Simulation summary

ordered Ga0.75Al0.25P (#121) by the study of doping limits (r²SCAN+rVV10, against HSE06's band edges) => n-type Fermi-level pinning position below the conduction band edge -0.30 eV, p-type pinning level E_pin − E_VBM -0.40 eV
KSiAsTe (#14) by the study of doping limits (r²SCAN, against HSE06's band edges) => n-type Fermi-level pinning position below the conduction band edge 0.36 eV
Cu2Al2TeSe3 (C2) by the study of doping limits (r²SCAN+rVV10, against HSE06's band edges) => n-type Fermi-level pinning position below the conduction band edge 1.13 eV, p-type pinning level E_pin − E_VBM 0.01 eV